[r2SCAN with HSE06 band edges] BiSnSbO6 [P-31c], Nb on Sn's site: no-phonon line energy for hole trapping by the defect in charge state 0 = 2.47 eV, lattice reorganization energy λ (h⁺ capture, initial q = 0) = 0.82 eV, average phonon energy ⟨ħω⟩ for hole trapping at a defect of charge 0 = 67 meV, Huang–Rhys factor (lower bound) for hole capture in the 0 charge state = 12.3, luminescence band maximum for radiative capture of a hole by the defect with charge 0 = 1.64 eV